| crystal | space group | system | functional | metastable transition level above valence band (+3/+2) [eV] | metastable transition level below conduction band (+3/+2) [eV] | metastable transition level above valence band (+2/+1) [eV] | metastable transition level below conduction band (+2/+1) [eV] | metastable transition level above valence band (+1/0) [eV] | metastable transition level below conduction band (+1/0) [eV] |
|---|---|---|---|---|---|---|---|---|---|
| MgO | Fm-3m | N_O–Li_Mg complex | HSE06 hybrid DFT | 1.28 | 5.26 | 1.59 | 4.96 | 0.88 | 5.66 |